- orthorhombic EuWB4 (Cmmm): r2SCAN cell volume per atom 10.9 A^3/atom